Simulation summary

* Co2Al2Ge in C2/m, No. 12: DFT-r2SCAN cell volume (10 atoms) 132.2 Å³
* clausthalite (lead selenide): DFT (LDA) volume of the conventional unit cell 221.5 Å³, number of formula units Z 4, volume per atom 27.69 Å³
* Ti4VAu3 in P4/mmm: DFT-r2SCAN unit cell volume 132.5 Å³, number of atoms in the cell 8
* CoCuIn in I4mm, No. 107: MACE-MPA-0 (machine-learned potential) unit-cell volume (6 atoms) 85.95 Å³